DFT results

Al2TiO5 (aluminum titanium oxide) (#36) by DFT-r2SCAN -> titanium electric field gradient (Vzz) 4.22 ×10²¹ V/m², Ti quadrupolar asymmetry parameter ηQ 0.33, Ti quadrupolar coupling magnitude 25.2 MHz, highest zero-field quadrupole resonance frequency of the Ti nuclei 5.34 MHz